DFT results

CuNi₃Rh₂ (space group Fddd) was studied in DFT-r2SCAN, where its convex hull distance ΔE_hull equals 40 meV per atom, its cohesive energy per atom equals 4.75 eV per atom, its DOS at the Fermi level equals 0.88 per eV per atom, its γ_band equals 12.42 mJ/(mol K²) and its density equals 10.31 g/cc.
Within PBEsol+DMFT, PdZnO2 (space group R-3m) is found to have a linear specific heat coefficient γ of 6.760 mJ/(mol K²).
Within r²SCAN+rVV10, AgSSb (space group Pnma) is found to have an isochoric molar heat capacity at 50 K of 33.9 J/(mol K), an isochoric molar heat capacity at 100 K of 52.2 J/(mol K), an isochoric molar heat capacity at 200 K of 66.6 J/(mol K), an isochoric molar heat capacity at 298 K of 70.8 J/(mol K), an isochoric molar heat capacity at 600 K of 73.8 J/(mol K) and an isochoric molar heat capacity at 1000 K of 74.4 J/(mol K).
Mo3GeSi5 (space group I4mm) (+2% biaxial strain in the (110) plane, other dimensions held) was studied in PBEsol+DMFT, where its linear specific heat coefficient γ equals 1.935 mJ/(mol K²).
Al₂Cu₂SeTe₃ (space group C2) was studied in r²SCAN+rVV10, where its S_vib(50 K) equals 42.4 J/(mol K), its S_vib(100 K) equals 111.2 J/(mol K), its S_vib(200 K) equals 216.8 J/(mol K), its S_vib(298 K) equals 288.8 J/(mol K), its S_vib(600 K) equals 423.2 J/(mol K) and its S_vib(1000 K) equals 524.0 J/(mol K).
Within PET-OMAD-S (machine-learned potential), HfO₈Si₂Sn (space group C2/m) is found to have a wavenumber of the lowest-lying optical phonon at the Brillouin zone centre (negative if imaginary) of 92.85 cm⁻¹, an orientation-averaged linear thermal expansion coefficient α_L(300 K) of 4.538 ppm/K, a mode-averaged Grüneisen parameter at room temperature of 1.148, a constant-pressure heat capacity (Cp) at room temperature of 208.8 J/(mol K) and an entropy at 298.15 K of 175.6 J/(mol K).
O₄Sc₂Y (space group Cmcm) was studied in DFT-r2SCAN, where its convex hull distance ΔE_hull equals 32 meV per atom, its cohesive energy per atom equals 7.01 eV per atom, its DOS at the Fermi level equals 0.14 per eV per atom, its γ_band equals 2.38 mJ/(mol K²) and its density equals 4.86 g/cc.
Al₄Co₂NiPt (space group R3̄m) was studied in DFT-r2SCAN, where its convex hull distance ΔE_hull equals 7 meV per atom, its cohesive energy per atom equals 4.98 eV per atom, its DOS at the Fermi level equals 0.21 per eV per atom, its γ_band equals 3.92 mJ/(mol K²), its density equals 8.01 g/cc and its spin-orbit-corrected formation energy per atom equals -0.706 eV per atom.
NiRuW₂ (space group Pmm2) was studied in PBEsol+DMFT, where its linear specific heat coefficient γ equals 9.584 mJ/(mol K²).
Within PBEsol+DMFT, Fe₂Hf₃In (space group P4/mmm) is found to have a linear specific heat coefficient γ of 14.928 mJ/(mol K²).
MnNiSeS (space group Pmm2) was studied in PBEsol+DMFT, where its linear specific heat coefficient γ equals 12.060 mJ/(mol K²).
Au₂HfPd (space group Pmmn) was studied in DFT-r2SCAN, where its convex hull distance ΔE_hull equals 0.0 meV per atom, its cohesive energy per atom equals 4.98 eV per atom, its DOS at the Fermi level equals 0.39 per eV per atom, its γ_band equals 3.68 mJ/(mol K²), its density equals 16.36 g/cc and its spin-orbit-corrected formation energy per atom equals -0.672 eV per atom.
AgAu₂Nb (space group P4/mmm) was studied in DFT-r2SCAN, where its convex hull distance ΔE_hull equals 19 meV per atom, its cohesive energy per atom equals 4.15 eV per atom, its DOS at the Fermi level equals 0.59 per eV per atom, its γ_band equals 5.56 mJ/(mol K²), its density equals 14.21 g/cc and its spin-orbit-corrected formation energy per atom equals -0.133 eV per atom.
P₂S₆V (space group R3) was studied in PBEsol+DMFT, where its linear specific heat coefficient γ equals 66.771 mJ/(mol K²).
WFe5Si4 (space group P4/mmm) was studied in DFT-r2SCAN, where its convex hull distance ΔE_hull equals 79 meV per atom, its cohesive energy per atom equals 5.18 eV per atom, its DOS at the Fermi level equals 0.23 per eV per atom, its γ_band equals 5.3 mJ/(mol K²), its density equals 8.89 g/cc and its spin-orbit-corrected formation energy per atom equals -0.178 eV per atom.
Ba3In2MoO9 (space group Immm) was studied in DFT-r2SCAN, where its S_vib(50 K) equals 36 J/(mol K), its S_vib(100 K) equals 122 J/(mol K), its S_vib(200 K) equals 273 J/(mol K), its S_vib(298 K) equals 388 J/(mol K), its S_vib(600 K) equals 622 J/(mol K) and its S_vib(1000 K) equals 808 J/(mol K).